Calculated properties

With r²SCAN+rVV10, we obtain for the (010) surface of Bi5Nb3O15 in Pnc2 (ending in O over half a plane of O and O, from the bulk band edges) a surface IP of 6.95 eV.

Calculations on Dy2B4C in Immm, #71 with r²SCAN yield a worst-axis resistivity scaling figure of merit ρ_0 × λ of 22.6 ×10⁻¹⁶ Ω m².

Calculations on half-Heusler ZrNiGe in F-43m, #216 (+3% biaxial strain in the (001) plane) with PET-OMat-S (machine-learned potential) yield a lowest optical phonon frequency at Γ (imaginary shown as negative) of 182.8 cm^-1, an isotropic average of the lattice thermal conductivity tensor at 300 K of 12.59 W m-1 K-1, a basal-plane (⊥ c) lattice thermal conductivity at T = 300 K of 11.87 W m-1 K-1, a phonon thermal conductivity along the c-axis at 300 K of 14.01 W m-1 K-1 and an average lattice thermal conductivity of the isotopically pure crystal at 300 K of 14.22 W m-1 K-1.

With optPBE-vdW, we obtain for a zirconium atom occupying a vanadium lattice site in paramontroseite vanadium dioxide (1 in 8) (remark: doubtful: the cells may differ in a second way, such as a distortion that only some of them made, so their differences needn't come from the stated change) a D(E) averaged from about 0.4 eV below to about 0.4 eV above E_F of 0.501 states/eV per atom and a maximum atom-resolved spin moment of 1.221 μB.

With r²SCAN0, we obtain for Mg2SnO4 in Cmc21 a calculated E_g of 5.52 eV.

With Boltzmann equation in r²SCAN+U, with Al's mass set to 52, we obtain for AlCr(BO3)2 in R-3, #148 (temperature: 300, mass of: Al, mass: 52.0) (remark: without scattering by spins) a κ_l,avg (300 K, BTE, r2SCAN+U, mass of one element modified) of 34.58 W m-1 K-1, a lattice thermal conductivity along the most conductive direction at 300 K from the Boltzmann transport equation (r2SCAN+U, atomic mass of one element changed) of 36.13 W m-1 K-1, a κ_lat along the lowest-conductivity axis (T = 300 K, BTE, r²SCAN+U, mass of one atomic species changed) of 31.48 W m-1 K-1, a κ_L,max/κ_L,min at 300 K with the mass of one element modified (r²SCAN+U, BTE) of 1.15, a r2SCAN+U BTE mean phonon thermal conductivity κ_ph at 300 K with no isotope disorder and the mass of one element substituted of 35.05 W m-1 K-1 and an a-axis lattice thermal conductivity at 300 K (BTE, r2SCAN+U, atomic mass of one element modified) of 36.13 W m-1 K-1.

Calculations on NbPt3 in Pm-3m, #221 (-1.5% uniaxial strain along [001]) with MACE-MPA-0 (machine-learned potential) yield a total energy per atom referenced to zero strain of 2.120 meV per atom and a uniaxial stress (tension positive) of -2.826 GPa.

Calculations on CdMg2Zn2Se5 in R3m, #160 with HSE yield a calculated E_g of 2.25 eV.